First-principles data

NbS$_4$Ti (space group C2/m) by r²SCAN+rVV10 -> cell volume V (12 atoms) 232.1 Å³
ordered Hf$_{0.5}$Ti$_{0.5}$PdGe$_2$ (space group P4mm) by PBEsol -> cell volume V 128.1 Å³, number of atoms in the cell 8
Lu3CuS3Te2 (space group P-62m) by PBE -> cell volume V 327.7 Å³, number of atoms in the cell 9
zinc blende BiIn by SevenNet-0 (machine-learned potential) -> cell volume V 321.3 Å³, number of atoms in the cell 8
Sr3MgCd3 (space group C2/m) by r²SCAN+rVV10 -> cell volume V (28 atoms) 926.5 Å³, volume per atom 33.09 Å³
AsCNbZr (space group P$\bar{3}$m1) by PET-OMat-S (machine-learned potential) -> cell volume V 123.7 Å³, number of atoms in the cell 8, volume per atom 15.46 Å³
CaGeTe$_2$ (space group Pm) by r²SCAN+rVV10 -> cell volume V 122.1 Å³, number of formula units Z 1, volume per atom 30.53 Å³
YAlCl6 (space group C2, monoclinic) by r²SCAN+D3(BJ) -> cell volume V (16 atoms) 417.2 Å³
ilmenite BiNaO$_3$ by HSE06 -> cell volume V (hexagonal axes) 432.0 Å³, number of atoms in the cell 30
Ca$_5$Pd$_2$ (space group C2/c) by r²SCAN -> cell volume V 842.5 Å³, number of atoms in the cell 28
Mg$_5$S$_4$Se (space group R$\bar{3}$m) by r²SCANh -> cell volume V (hexagonal axes) 543.3 Å³, number of formula units Z 3, volume per atom 18.11 Å³
NiSi2P3 (space group Cmc21) by r²SCAN -> cell volume V (24 atoms) 412.6 Å³, volume per atom 17.19 Å³